According to DFT-r2SCAN, a N interstitial paired with a F dopant on an O site in monoclinic hafnia [P2₁/c] (remark: F_O–N_i(-2) can rearrange into a lower defect; F_O–N_i can rearrange into a lower defect; N_i(-3) can rearrange into a lower defect; the host may rearrange around N_i(-3); N_i can rearrange into a lower defect) has an Eb for (F_O-Nᵢ) (q = -2) formed from F_O (q = +1) + Nᵢ (q = -3) (> 0 is attractive) of 1.44 eV. At the r2SCAN+rVV10 with HSE06 band edges level, a film of PrPt₂(110) on B₆As(101̄1) (remark: this method failed a lab check: a barrier's change between two metals on one substrate; 4f levels left out) shows an electron Schottky barrier of 2.02 eV and a hole Schottky barrier of 1.37 eV. According to DFT-r2SCAN, Ca₂Au₃Al₄Ge [P4̄m2] has a 450 nm reflectance of 53 %, a 550 nm reflectance of 55 %, a 633 nm reflectance of 62 % and a 650 nm reflectance of 63 %. According to r2SCAN+U, AlCrV₂O₆ [R3] has a 298 K rms displacement ⟨u_c²⟩^(1/2) of oxygen atoms of 0.070 Å and an rms thermal displacement of O atoms normal to the c axis at 298 K of 0.064 Å. According to DFT-PBEsol, a Sc dopant on a Ba site in cubic perovskite BZO (1 out of 8) has an energy of substitution of 2.2 eV. According to HSE06 with spin–orbit coupling, electrons as charge carriers in Zn₃InGaO₆ [R3m] has a 900 K Seebeck coefficient when doped to 1e+18 carriers per cubic centimeter of -462 uV/K, a 900 K Seebeck coefficient when doped to 1e+19 carriers per cubic centimeter of -267 uV/K and a 900 K Seebeck coefficient when doped to 1e+20 carriers per cubic centimeter of -103 uV/K. At the r2SCAN+rVV10 level, TlHg₃Sb₂Br₃ [Pbcm] shows a ΔE_hull of 0.0 meV/atom, an E_coh of 2.08 eV atom⁻¹, a ρ of 7.46 g/cc and a formation energy per atom including spin-orbit coupling of -0.441 eV atom⁻¹. At the DFT-PBEsol level, MgTiN₂ [R3̄m] shows a V/N of 10 Å^3/atom. At the DFT-PBEsol level, BaZn₂O₃ [Immm] (in the SrZn₂O₃ lattice) shows an incompressibility of 163 GPa. According to PBEsol+SOC, MnAu₅ [P6̄2m] has an average DOS within approximately ±0.2 eV of the Fermi level of 0.435 states/eV per atom, a largest on-site spin moment of 4.005 μ_B and a max. abs. orbital moment on a single atom of 0.012 μ_B. According to RPBE, HfTaAs [Pnma] (compare: mixture) has a GGA-RPBE atomic volume of 18.39 Å^3/atom and a RPBE formation energy of -0.635 eV atom⁻¹. At the r2SCAN+rVV10 level, barium hafnium sulfide [Pm3̄m] shows a ratio of bulk modulus to shear modulus of 1.73, a longitudinal sound velocity vL of 5.17 km s⁻¹, a speed of sound (transverse waves) of 2.95 km s⁻¹, an average speed of sound of 3.28 km s⁻¹, a Debye temperature of 336 K and a κph,min of 0.73 W m-1 K-1. At the r2SCAN+rVV10 level, C₁₈H₂₈N₄O₈ [P1̄] shows an effective mass of holes at 17° to the b-axis of 6.8 mₑ, a hole effective mass mh* at 20° from the (100) normal of 12 mₑ and a hole effective mass along a direction 16° from [11̄1] of 24 mₑ. At the r2SCAN with HSE06 band edges level, an Al vacancy in chalcopyrite Ga₀.₅Al₀.₅N shows an unpaired electron count at charge -2 of 1 and an unpaired electron count at charge -3 of 0.00. At the DFT-r2SCAN level, CaMnRhGe2 [I-4m2] shows a ρλ product along the least favorable axis of 36.2 ×10⁻¹⁶ Ω m². According to DFT-PBEsol, BaSrSc₄O₈ [P3̄1m] (remark: without LO-TO splitting) has a highest optical phonon frequency at Γ of 805 cm^-1. At the r2SCAN+rVV10 level, SrSmCuTe₃ [Cmcm] shows a formation energy from the elements of -1.4 eV atom⁻¹. At the DFT-r2SCAN level, lanthanum titanium oxynitride [P2₁] shows an electron occupation of the 5d subshell per lanthanum atom of 1.2, a centroid of the occupied La 5d PDOS (E_VBM = 0) of -3.24 eV, an electron occupation of the 4f subshell per lanthanum atom of 0.2, a centroid of the occupied La 4f PDOS (E_VBM = 0) of -2.18 eV, an electron occupation of the 3d subshell per titanium atom of 2.0 and a centroid of the occupied Ti 3d PDOS (E_VBM = 0) of -3.35 eV. According to DFT-r2SCAN, MoIrZn [P4mm] has a shear modulus of 124 GPa, an elastic modulus (E) of 312 GPa, a Poisson's ratio ν of 0.26, a ρ of 13.6 g/cc, a bulk modulus of 209 GPa and a universal anisotropy of 0.68. According to DFT-HSE06, Na₄IrO₄ [I4/m] has a calculated smallest direct gap of 2.42 eV. At the DFT-PBE level, AlB2-type hafnium diboride [P6/mmm] shows a single-crystal elastic constant C33 of 443 GPa, a single-crystal elastic constant C44 of 258 GPa and a single-crystal elastic constant C66 of 264 GPa. According to HSEsol, Pd3Fe7 [C2/m] (spins alternating (010) planes) has a calculated VBM–CBM gap of 0.0 eV. At the DFT-PBEsol level, Mg₂SiTe₄ [I4̄2m] shows a lowest ω_opt(Γ) (< 0 if imaginary) of 42.70 cm^-1, a one-third of the trace of the high-frequency dielectric tensor of 6.780, an average lattice thermal conductivity at 300 K of 1.672 W m-1 K-1, a κL (⊥ c, 300 K) of 1.518 W m-1 K-1, a phonon thermal conductivity along the c-axis at 300 K of 1.978 W m-1 K-1 and a mean phonon thermal conductivity κph at 300 K, excluding phonon-isotope scattering of 1.693 W m-1 K-1. According to RPBE, the (111) surface plane of ScMgNi₄ [F4̄3m] has a RPBE adsorption energy of H of -0.67 eV, a RPBE adsorption energy of N of -0.53 eV and a RPBE adsorption energy of H relative to that of N of -0.14 eV.